Calculated properties

Within PET-MAD-S 1.6+D3(BJ) (machine-learned potential), cubic perovskite caesium cadmium fluoride in #221 (uniaxial [110] strain of -2%) is found to have a lowest optical phonon at the zone centre (negative if imaginary) of 79.99 cm⁻¹.
Within SevenNet-l3i5 (machine-learned potential), HfZrTiN₃ in #44 is found to have a lowest optical phonon at the zone centre (negative if imaginary) of 128.9 cm⁻¹.
GaVCSi in #156 was studied in PET-OMat-S (machine-learned potential), where its lowest optical phonon at the zone centre (negative if imaginary) equals 90.10 cm⁻¹.
Hf₂TiC₂N in #164 was studied in SevenNet-l3i5 (machine-learned potential), where its lowest optical phonon at the zone centre (negative if imaginary) equals 98.00 cm⁻¹.
Within LDA, GeSi₅ in #44 (6 GPa) is found to have a lowest optical phonon at the zone centre (negative if imaginary) of 109.3 cm⁻¹.
zircon-type lutetium vanadate was studied in PET-OMAD-S (machine-learned potential), where its lowest optical phonon at the zone centre (negative if imaginary) equals 89.00 cm⁻¹.
Within SevenNet-l3i5 (machine-learned potential), tetragonal diplatinum silicide (remark: doubtful: this method may have relaxed the cell to another structure than the given one) is found to have a lowest optical phonon at the zone centre (negative if imaginary) of 127.4 cm⁻¹.
Within PET-OMAD-S (machine-learned potential), PbFCl-type BaFI is found to have a lowest optical phonon at the zone centre (negative if imaginary) of 60.44 cm⁻¹.